Calculated properties

SevenNet-0 (machine-learned potential) predicts that Ca2MgTe3 (P-3m1) (remark: without LO-TO splitting) has a highest optical phonon frequency at Γ of 218 cm^-1. r²SCAN predicts that Ti6InBi (P-6m2) (remark: without LO-TO splitting) has a highest optical phonon frequency at Γ of 263 cm^-1. MACE-MPA-0 (machine-learned potential) gives PtNi2Ga (I-4m2) (remark: without LO-TO splitting) a highest optical phonon frequency at Γ of 219 cm^-1. PET-OMat-S (machine-learned potential) gives AlIrNiGa (F-43m) (remark: without LO-TO splitting) a highest optical phonon frequency at Γ of 290 cm^-1. PET-MAD-S 1.6 (machine-learned potential) gives Rb2GeF2Cl4 (C2/m) (remark: without LO-TO splitting) a highest optical phonon frequency at Γ of 586 cm^-1. GGA-PBEsol predicts that RbBiS2 (R-3m) (remark: without LO-TO splitting) has a highest optical phonon frequency at Γ of 250 cm^-1. r²SCAN gives ZnIn2GeN4 (I-42m) (remark: without LO-TO splitting) a highest optical phonon frequency at Γ of 698 cm^-1. r²SCAN gives LaScO3 (lanthanum scandate) (Imma) (remark: without LO-TO splitting) a highest optical phonon frequency at Γ of 694 cm^-1. HISS gives SrMgZn2 (R-3m) (remark: without LO-TO splitting) a highest optical phonon frequency at Γ of 278 cm^-1. LDA predicts that TaWTiRu (F-43m) (on the lattice of TaWMoRu) (remark: without LO-TO splitting) has a highest optical phonon frequency at Γ of 287 cm^-1. r²SCAN predicts that ZrRh2Au (P4/mmm) (remark: without LO-TO splitting) has a highest optical phonon frequency at Γ of 198 cm^-1. HSE gives Zr4CoCu (Cmmm) (remark: without LO-TO splitting) a highest optical phonon frequency at Γ of 230 cm^-1. GGA-PBEsol gives Cd5SSe4 (I-4) (remark: without LO-TO splitting) a highest optical phonon frequency at Γ of 265 cm^-1. PET-OMat-S (machine-learned potential) gives CsRbPdH2 (R3m) (remark: without LO-TO splitting) a highest optical phonon frequency at Γ of 1668 cm^-1. GGA-PBEsol predicts that Ag7In (Pmmm) (remark: without LO-TO splitting) has a highest optical phonon frequency at Γ of 175 cm^-1. PET-OMat-S (machine-learned potential) predicts that CrFeCoPb (F-43m) (remark: without LO-TO splitting) has a highest optical phonon frequency at Γ of 214 cm^-1.